Simulation summary

Task: estimate the hybrid DFT (HSE06) result for C<sub>18</sub>H<sub>8</sub>O<sub>2</sub>S<sub>2</sub> (space group P2<sub>1</sub>/c, No. 14).
Answer: theoretical least direct gap 2.15 eV and theoretical band gap with spin-orbit coupling 1.83 eV